{"compound": "NbAu₆Ag", "space_group": "C2/m, No. 12", "method": "r2SCAN meta-GGA", "unit cell volume (Z = 2) [Å³]": 279.2}
{"compound": "2H-tungsten(IV) telluride", "method": "r2SCAN+D4", "cell volume V [Å³]": 170.3, "number of atoms in the cell": 6}
{"compound": "GaAsO₃", "space_group": "P3̄1c, No. 163", "method": "r2SCAN+rVV10", "conventional cell volume [Å³]": 261.2, "number of formula units Z": 4}
{"compound": "C₁₂H₁₂N₂Te₂", "space_group": "P1̄, No. 2", "method": "rVV10", "conventional cell volume [Å³]": 315.1, "number of formula units Z": 1, "volume per atom [Å³]": 11.25}
{"compound": "NaFe₂As₂", "space_group": "I4/mmm, No. 139", "method": "r2SCAN meta-GGA", "unit cell volume [Å³]": 194.9, "number of atoms in the cell": 10}
{"compound": "Na2MoO4", "space_group": "Fd-3m", "method": "DFT (PBE)", "cell volume [Å³]": 783.4, "number of atoms in the cell": 56}
{"compound": "Sr8Hf3Ge5O24", "space_group": "P4/m", "method": "r2SCAN meta-GGA", "volume of the unit cell (40 atoms) [Å³]": 480.4}
{"compound": "Ca2US4", "space_group": "Pbam", "method": "r2SCAN meta-GGA", "volume of the conventional unit cell (Z = 2) [Å³]": 343.6}